Computed values

| Compound | Symmetry | Method | V(300 K) from r2SCAN+U including phonons [Å³ per atom] |
|---|---|---|---|
| Cr2 Nb1 O14 Sb1 Y4 | C2 | r2SCAN+U, at 300 K with vibrations | 12.18 |